r2SCAN meta-GGA run on Zr-Mo-Al compound ZrMoAl in Imma, orthorhombic finished: hyperbolic window width = 0.00 eV, ⟨ε2^inter⟩ (800–2500 nm) = 44
r2SCAN meta-GGA run on SrPd4SbP2 in P4/mmm, tetragonal finished: hyperbolic window width = 0.00 eV, ⟨ε2^inter⟩ (800–2500 nm) = 23
r2SCAN meta-GGA run on La2PdPt3Al4 in P-4m2 finished: hyperbolic window width = 0.00 eV, ⟨ε2^inter⟩ (800–2500 nm) = 39
r2SCAN meta-GGA run on SrYPd2 in P4/mmm finished: hyperbolic window width = 0.00 eV, ⟨ε2^inter⟩ (800–2500 nm) = 19
r2SCAN+rVV10 run on InSn2Bi in P4/mmm finished: hyperbolic window width = 0.00 eV, ⟨ε2^inter⟩ (800–2500 nm) = 49
r2SCAN meta-GGA run on NdPtSi in I41md finished: hyperbolic window width = 0.00 eV, ⟨ε2^inter⟩ (800–2500 nm) = 37
r2SCAN meta-GGA run on CaCu4Zn4 in I4/m finished: hyperbolic window width = 0.00 eV, ⟨ε2^inter⟩ (800–2500 nm) = 38
r2SCAN meta-GGA run on La-Au compound LaAu5 in P6/mmm, hexagonal finished: hyperbolic window width = 0.00 eV, ⟨ε2^inter⟩ (800–2500 nm) = 34
r2SCAN+rVV10 run on Ba-Sr-Pd-Ga compound BaSrPdGa in R3m, rhombohedral finished: hyperbolic window width = 0.00 eV, ⟨ε2^inter⟩ (800–2500 nm) = 29
r2SCAN meta-GGA run on Ti4Se5S in C2/m finished: hyperbolic window width = 0.18 eV, ⟨ε2^inter⟩ (800–2500 nm) = 24
r2SCAN meta-GGA run on Ba-Pt-Zn compound Ba2Pt2Zn in Fdd2, orthorhombic finished: hyperbolic window width = 0.00 eV, ⟨ε2^inter⟩ (800–2500 nm) = 32
r2SCAN meta-GGA run on barium gallium tin silicide (Ba3Ga2SnSi) in Imm2, orthorhombic finished: hyperbolic window width = 0.21 eV, ⟨ε2^inter⟩ (800–2500 nm) = 11
r2SCAN meta-GGA run on calcium palladium antimonide (Ca8Pd2Sb) in C2/m, monoclinic finished: hyperbolic window width = 0.00 eV, ⟨ε2^inter⟩ (800–2500 nm) = 30
r2SCAN meta-GGA run on calcium copper germanide (Ca2Cu3Ge2) in C2/m, monoclinic finished: hyperbolic window width = 0.00 eV, ⟨ε2^inter⟩ (800–2500 nm) = 26
r2SCAN+rVV10 run on lanthanum selenide (La2Se5) in Cmcm, orthorhombic finished: hyperbolic window width = 2.13 eV, ⟨ε2^inter⟩ (800–2500 nm) = 3.9
r2SCAN meta-GGA run on La5CoGa2 in Pbam finished: hyperbolic window width = 0.00 eV, ⟨ε2^inter⟩ (800–2500 nm) = 44